{"formula": "CoNi12Au3", "sg": "P4/mmm", "xc": "vdW-DF2", "unit cell volume (16 atoms) [Å³]": 214.0}
{"formula": "SrBiSbO6", "sg": "No. 149", "xc": "DFT (PBEsol)", "unit cell volume [Å³]": 137.1, "number of atoms in the cell": 9, "volume per atom [Å³]": 15.23}